Computed values

Calculations on cubic boron arsenide (110) covered by orthorhombic Ca3SiO(100) with r2SCAN+rVV10 yield a work of separation of 0.90 J/m² and a shortest distance across of 2.83 Å.

With r2SCAN+rVV10, we obtain for bcc tungsten(110) covered by cubic titanium carbide (100), fit 3 a work of separation of 4.21 J/m², a shortest distance across of 2.17 Å and a contact potential of -0.312 eV.

Calculations on tetragonal zinc cyanamide (110) covered by cubic Co2MnSi(110) with r2SCAN+rVV10 (remark: this method failed a lab check: work of separation) yield a work of separation of 1.02 J/m².

With r2SCAN+rVV10, we obtain for tetragonal lead chlorofluoride (001) covered by bcc tantalum(110) (remark: this method failed a lab check: work of separation) a work of separation of 1.04 J/m².

With r2SCAN+rVV10, we obtain for hexagonal boron nitride (0001) covered by trigonal SrZn2As2(0001) a work of separation of 0.372 J/m², a shortest distance across of 3.19 Å and an interface dipole of 0.604 eV.

With r2SCAN+rVV10, we obtain for bilayer NbOsSe4 (remark: this method failed a lab check: work of separation) a work of separation of 0.363 J/m².

With r2SCAN+rVV10, we obtain for tetragonal barium trisulfide (001) covered by cubic lead selenide (100) a work of separation of 0.285 J/m², a shortest distance across of 3.17 Å and an interface dipole of -0.0677 eV.

Calculations on tetragonal Hf3Te2(001) covered by tetragonal copper dialuminide (211) with r2SCAN+rVV10 yield a work of separation of 0.624 J/m², a shortest distance across of 2.60 Å and a contact potential of 0.183 eV.

Calculations on kesterite CZTS(001) covered by tetragonal strontium orthotitanate (001), fit 2 with r2SCAN+rVV10 yield a work of separation of 1.23 J/m², a shortest distance across of 2.01 Å and an interface dipole of -2.13 eV.

With r2SCAN+rVV10, we obtain for rhombohedral molybdenum disulfide (0001) covered by orthorhombic nickel monosilicide (001) (remark: this method failed a lab check: work of separation) a work of separation of 0.601 J/m².

Calculations on half-Heusler VFeSb(110) covered by WC-type molybdenum phosphide (10-11) with r2SCAN+rVV10 (remark: this method failed a lab check: work of separation) yield a work of separation of 3.50 J/m².

Calculations on tetragonal Ga2AsP(100) [zincblende (110)] covered by cubic SiC2N4(110) with r2SCAN+rVV10 yield a work of separation of 0.586 J/m², a shortest distance across of 2.03 Å and an interface dipole of -0.102 eV.

With r2SCAN+rVV10, we obtain for P3121 Te(10-10) on F-43m BeS(110) a work of separation of 0.217 J/m², a shortest distance across of 3.29 Å and an interface dipole of -0.113 eV.

With r2SCAN+rVV10, we obtain for hexagonal indium nitride (0001)A covered by hexagonal CaAgP(0001) a work of separation of 2.09 J/m², a shortest distance across of 2.32 Å and an interface dipole of -0.80 eV.

Calculations on hexagonal cadmium sulfide (11-20) covered by ferroelectric orthorhombic hafnium oxide (100) with r2SCAN+rVV10 yield a work of separation of 0.51 J/m², a shortest distance across of 2.27 Å and an interface dipole of -0.52 eV.

With r2SCAN+rVV10, we obtain for I4/mmm ZrH2(112) on Pnna SnWO4(010) (remark: this method failed a lab check: work of separation) a work of separation of 1.36 J/m².